DFT results

Calculations on CaRuIrP2 (space group P3221) with r²SCAN yield a resistivity times mean free path along worst axis of 65.0 ×10⁻¹⁶ Ω m².
With r²SCAN, we obtain for Ge₃HfPRh₆ (space group #187) a resistivity times mean free path along worst axis of 21.4 ×10⁻¹⁶ Ω m².
With r²SCAN, we obtain for Cu2NiSiS4 (space group Fmm2) a resistivity times mean free path along worst axis of 212 ×10⁻¹⁶ Ω m².
With r²SCAN, we obtain for NiSbF (space group Pmmn) a resistivity times mean free path along worst axis of 24.2 ×10⁻¹⁶ Ω m² and a spin polarisation of current of 8 %.
With r²SCAN, we obtain for Hf₃P₄Pd₄ (space group #6) a resistivity times mean free path along worst axis of 227 ×10⁻¹⁶ Ω m².
Calculations on AuMg₂Pd₂Sc₅ (space group #127) with r²SCAN yield a resistivity times mean free path along worst axis of 28.1 ×10⁻¹⁶ Ω m².
With r²SCAN, we obtain for LaCu3Ga2 (space group P63/mmc) a resistivity times mean free path along worst axis of 16.1 ×10⁻¹⁶ Ω m².
With r²SCAN, we obtain for Ag₈Au₃ (space group #12) a resistivity times mean free path along worst axis of 11.0 ×10⁻¹⁶ Ω m².
With r²SCAN+rVV10, we obtain for Ba₂InRh (space group #8) a resistivity times mean free path along worst axis of 31.6 ×10⁻¹⁶ Ω m² and a spin polarisation of current of -1 %.
Calculations on Sb₂Ti (space group #140) with r²SCAN yield a resistivity times mean free path along worst axis of 83.1 ×10⁻¹⁶ Ω m².
With r²SCAN+rVV10, we obtain for AsBaGa₂ (space group #8) a resistivity times mean free path along worst axis of 271 ×10⁻¹⁶ Ω m².
With r²SCAN, we obtain for SnTi₅Zn₂ (space group #139) a resistivity times mean free path along worst axis of 25.6 ×10⁻¹⁶ Ω m² and a spin polarisation of current of -24 %.